compound & space group & case & functional & remark & result & observed \\
\hline
Nb₆O₁₃ & C2/m & - & DFT-r2SCAN & - & imaginary part of the interband dielectric function at 3 eV 1.6; imaginary part of the interband dielectric function at 5 eV 4.2 & - \\
Zr2W4Zn3C3 & C2/c & - & DFT-r2SCAN & - & theoretical band gap with SOC 0.00 eV & - \\
Ca₂Pd₃Ge & R3̄m & - & SCAN+rVV10 & - & ΔH_f -0.87 eV/atom & - \\
CaAgBiCl₆ & P3̄1c & - & r2SCAN+rVV10 & - & electric field gradient V_zz at Bi 4.94 ×10²¹ V/m²; electric field gradient asymmetry η at the bismuth nucleus 0.00; unsigned quadrupole coupling constant (QCC) of Bi 50.4 MHz; highest Bi NQR frequency 8.40 MHz; electric field gradient V_zz at Cl 9.50 ×10²¹ V/m²; electric field gradient asymmetry η at the chlorine nucleus 0.80 & - \\
Mg₁₈Al₁₁ & Cm & - & DFT-r2SCAN & - & resistivity–mean free path product along the worst axis 19.6 ×10⁻¹⁶ Ω m² & - \\
Na₃Y₂US₆ & C2/m & - & DFT-r2SCAN & - & electron effective mass 0.55 m_0 & - \\
Al(111) (Fm3̄m) contact on TiO₂(100) (P4₂/mnm) & - & - & r2SCAN+rVV10 with HSE06 band edges & this method failed a lab check: a barrier's change between two metals on one substrate & n-type Schottky barrier height 0.467 eV; p-type Schottky barrier height 2.91 eV & - \\
Ti₄PdCu & P4/mmm & - & DFT-r2SCAN & - & ω_p 3.19 eV; root mean square (RMS) electron velocity on the Fermi surface 3.88 ×10⁵ m/s; ρλ 19.5 ×10⁻¹⁶ Ω m²; minimum plasma frequency 2.71 eV; largest principal plasma frequency 3.41 eV; ρ_0λ along the best axis 16.8 ×10⁻¹⁶ Ω m² & - \\
potassium osmate & C2/m & - & DFT-r2SCAN & - & mean atoms-in-molecules (AIM) basin volume for K 19.6 Å³; mean atoms-in-molecules (AIM) basin volume for Os 14.8 Å³; mean atoms-in-molecules (AIM) basin volume for O 18.1 Å³ & - \\
γ-barium pentafluoroaluminate & - & - & DFT-r2SCAN & - & density of states effective mass for electrons 0.51 m_0; effective conduction band density of states (300 K) 9.2e+18 cm^-3; energy of the next conduction band above the lowest one 0.80 eV; effective mass of holes 14 m_0; density-of-states mass m_d* for holes 13 m_0; effective valence band density of states (300 K) 1.2e+21 cm^-3 & - \\
Sc₆C₂NS₃ & C2/m & - & DFT-r2SCAN & - & Sc 3d contribution to N(E_F) in states per eV per Sc atom 0.31; C 2p contribution to N(E_F) in states per eV per C atom 0.043; N 2p contribution to N(E_F) in states per eV per N atom 0.028; S 3p contribution to N(E_F) in states per eV per S atom 0.036 & - \\
potassium hydrogen disilicate & C2/m & - & r2SCAN shifted to the HSE06 gap & - & long-wavelength index of refraction 1.50; electronic contribution to the dielectric constant 2.25; index of refraction at 589 nm 1.51; long-wavelength Δn 0.035; birefringence at 589 nm 0.036; Abbe coefficient 82 & KSi2O4(OH) (phase not stated): refractive index 1.48 \\
Ti₅Mn₄In & P4/mmm & double counting: fixed, kelvin: 600 & r2SCAN+DMFT at 600 K with a fixed double counting, paramagnetic & - & paramagnetic DMFT band gap 0.0 eV; mass enhancement m*/m from DFT+DMFT 1.40 & - \\
Cs₂NaMnF₆ & C2/m & - & r2SCAN+U shifted to the HSE06 gap & - & energy at which direct absorption first reaches 1 per micrometre 5.45 eV; theoretical onset–gap separation (E_onset − E_gap) 1.97 eV; energy at which direct absorption first reaches 10 per micrometre 6.88 eV; absorption coefficient at 589 nm from direct transitions 0.00 per μm; maximum theoretical PV efficiency for a 0.5-micrometer-thick absorber (direct absorption only) 0.2 % & - \\
LuInB2O6 & R-3 & - & DFT-HSE06 & - & theoretical band gap E_g 5.70 eV & - \\
LaSeO₃Cl & P2₁/m & - & DFT-HSE06 & - & ΔH_f -2.11 eV/atom & - \\